Task: estimate the r2SCAN result for the Zn-Ga-Al compound Zn₇Ga₄Al (space group P-3m1, #164).
Answer: hull distance 71 meV atom⁻¹, E_coh 2.03 eV/atom, Fermi-level density of states 0.27 per eV per atom, bare Sommerfeld coefficient 7.6 mJ/(mol K²) and calculated density 6.81 g/cm³

Task: estimate the r2SCAN+rVV10 result for Y4SbTe2Se (space group P2/m).
Answer: hull distance 33 meV atom⁻¹, E_coh 5.14 eV/atom, Fermi-level density of states 0.43 per eV per atom, bare Sommerfeld coefficient 8.08 mJ/(mol K²), calculated density 6.05 g/cm³ and formation energy with SOC -1.651 eV/atom

Task: estimate the r2SCAN result for the Sc-Cu-Ga compound Sc₃Cu₂Ga₃ (space group Cmcm, #63).
Answer: hull distance 17 meV atom⁻¹, E_coh 4.12 eV/atom, Fermi-level density of states 0.46 per eV per atom, bare Sommerfeld coefficient 8.72 mJ/(mol K²) and calculated density 5.66 g/cm³

Q: What does r2SCAN+rVV10 give for RbPu3I8 (space group R-3m)?
A: The hull distance is 43 meV atom⁻¹, the E_coh is 3.41 eV/atom, the Fermi-level density of states is 1.15 per eV per atom, the bare Sommerfeld coefficient is 32.5 mJ/(mol K²), the calculated density is 5.60 g/cm³ and the formation energy with SOC is -1.368 eV/atom.

Q: What does r2SCAN give for Sc₂Co₅AlB₂ (scandium cobalt aluminum boride) (space group P4/mbm, #127)?
A: The hull distance is 0.0 meV atom⁻¹, the E_coh is 5.27 eV/atom, the Fermi-level density of states is 0.23 per eV per atom, the bare Sommerfeld coefficient is 5.3 mJ/(mol K²) and the calculated density is 6.50 g/cm³.

Task: estimate the r2SCAN result for the Sc-Pd-Cu-Al compound ScPdCuAl (space group F-43m, #216).
Answer: hull distance 21 meV atom⁻¹, E_coh 4.58 eV/atom, Fermi-level density of states 0.49 per eV per atom, bare Sommerfeld coefficient 4.64 mJ/(mol K²) and calculated density 6.53 g/cm³

Task: estimate the r2SCAN result for hafnium lead carbide MAX phase (Hf2PbC).
Answer: hull distance 0.0 meV atom⁻¹, E_coh 6.51 eV/atom, Fermi-level density of states 0.36 per eV per atom, bare Sommerfeld coefficient 3.40 mJ/(mol K²), calculated density 13.32 g/cm³ and formation energy with SOC -0.731 eV/atom

Task: estimate the PBEsol+DMFT result for the V-Sn compound VSn₂ (space group P6₄22, #181) (on the lattice of NbSn2).
Answer: Sommerfeld parameter γ 18.861 mJ/(mol K²)